According to r²SCAN, monoclinic Sc6Ge2BiSe3 (C2/m, monoclinic) (remark: metallic, and in good metals electrons carry most of the heat) has a bulk/shear modulus ratio of 1.55, a longitudinal sound velocity v_L of 5.11 km s⁻¹, a shear wave velocity of 3.01 km s⁻¹, a Debye velocity of 3.33 km s⁻¹, a Θ_D of 355 K and a minimum lattice thermal conductivity of 0.79 W m⁻¹ K⁻¹.
According to GW (G0W0@r2SCAN), monoclinic PtGeS3 (C2/m, monoclinic) has a calculated bandgap energy of 2.18 eV.
According to r²SCAN, trigonal CaIn6Sn2 (P-3m1, trigonal) has a perceptual lightness L* of 93, an a* of 0.00, a b* (CIELAB color) of 1 and a C* value in CIELAB color space of 1.
At the HSE level, K6H5Cl (C2/m) shows a calculated bandgap energy of 4.92 eV.
At the r²SCAN level, orthorhombic Hf2RhIr (Cmcm, orthorhombic) shows an average QTAIM charge of Hf of 1.74 e, an average QTAIM charge of Rh of -1.36 e and an average QTAIM charge of Ir of -2.12 e.
At the r²SCAN level, Y6MnGa2 (P-62m) shows a J_s of 0.018 T and a spin polarization ratio at the Fermi level of -54 %.
At the HSE level, rhombohedral Sc2InAlN4 (R3m, rhombohedral) (+1.5% biaxial strain in the (0001) plane) shows a calculated bandgap energy of 2.07 eV.
At the HSE level, orthorhombic CaGa2S4 (Cccm, orthorhombic) shows a calculated smallest direct band-gap energy E_g,dir of 3.92 eV and a calculated band-gap energy (incl. SOC) of 3.78 eV. Experiment gives CaGa2S4 (orthorhombic, Fddd) a band gap of 4.2 eV.
According to r2SCAN shifted to the HSE06 gap, RbCu2(SO4)2(OH)·H2O (Cm) has a refractive index at 24° from [001] at a wavelength of 589 nm of 1.62, a refractive index n_b at 589 nm of 1.67 and a n (λ = 589 nm, E at 51° to a) of 1.75.
According to r2SCAN+rVV10, rhombohedral Ag3TeO3F3 (R3, rhombohedral) has a V/N of 13.7 Å³ per atom.
At the HSE level, ZrPdAuSn (F-43m) shows a V/N of 18.7 Å³ per atom.
At the r²SCAN level, orthorhombic WRh3Ir2 (Pmmn, orthorhombic) shows a D(E_F) of 0.94 per eV per atom.
According to r²SCAN, C substituting for Si at the TiSi(101)/Si(001) interface (1.69×10¹⁴ per cm²) (remark: another sort of site lies lower; a lone dopant may differ; an idealized interface; this method failed its lab check) has a Schottky barrier height for electrons, φ_Bn of 0.47 eV and a Schottky barrier height for holes of 0.31 eV.
According to r2SCAN+rVV10, orthorhombic Rb2LiCuCl4 (Fddd, orthorhombic) has a V_zz(Cl) of 5.43 ×10²¹ V/m², a Cl quadrupolar asymmetry parameter η_Q of 0.61, a modulus of the chlorine nuclear quadrupole coupling e²Qq/h of 10.7 MHz and a highest zero-field quadrupole resonance frequency of the Cl nuclei of 5.68 MHz.
At the PET-OMat-S (machine-learned potential) level, tetragonal BeGeSb2 (I-42d, tetragonal) (remark: without LO-TO splitting) shows a top zone-centre optical mode of 489 1/cm.
According to PBE0, an oxygen–hafnium divacancy (Vac_O–Vac_Hf) in monoclinic HfO2 (P21/c, monoclinic) has a (3-/2-) thermodynamic transition level above the valence band edge of 5.53 eV.
According to r²SCAN, tetragonal YSc2Al9 (P4/mmm, tetragonal) has a reflectance (λ = 450 nm) of 63 %, a reflectance (λ = 550 nm) of 64 %, a reflectance (λ = 633 nm) of 59 % and a reflectance (λ = 650 nm) of 59 %.
At the GGA-PBEsol level, tetragonal YLuPAsO8 (I-4m2, tetragonal) shows an elastic stiffness c13 of 98.98 GPa, an elastic stiffness c33 of 343.6 GPa, an elastic stiffness c44 of 68.69 GPa, a Poisson's ratio (Voigt–Reuss–Hill average) of 0.311, a speed of sound (longitudinal, polycrystalline) of 6.393 km s⁻¹ and a transverse wave speed c_T in a polycrystalline solid of 3.349 km s⁻¹.
According to r²SCAN, orthorhombic Hf3Rh5 (Pbam, orthorhombic) has a DOS at E_F with SOC of 0.40 per eV per atom and an E_coh with spin-orbit coupling of 6.49 eV/atom.
According to r²SCAN, Na2ZrOsO6 (Fm-3m) has a formation energy from the elements of -2.16 eV/atom.
At the r2SCAN+rVV10 level, Ba6SbP3 (I-42d) shows a V/N of 37.0 Å³ per atom.
At the r2SCAN+rVV10 level, rhombohedral KGdTe2 (R-3m, rhombohedral) shows a vibrational contribution to the free energy at 50 K of 17 meV atom⁻¹, a vibrational contribution to the free energy at 100 K of 10 meV atom⁻¹, a vibrational contribution to the free energy at 200 K of -20 meV atom⁻¹, a vibrational contribution to the free energy at 298 K of -61 meV atom⁻¹, a vibrational contribution to the free energy at 600 K of -232 meV atom⁻¹ and a vibrational contribution to the free energy at 1000 K of -520 meV atom⁻¹.
At the r2SCAN+rVV10 level, amorphous Si–C (14 at.% Si and 86 at.% C, mass density 2.737 g cm⁻³) (remark: a learned potential made the glass) shows a pressure of 7.3 GPa.
According to r2SCAN+rVV10, monoclinic Ge3TeSe2 (P21/m, monoclinic) has a C11 of 40.5 GPa, a C12 of 13.1 GPa, a C13 of 19.7 GPa, a C22 of 84.8 GPa, a C23 of 29.6 GPa and a C33 of 30.6 GPa.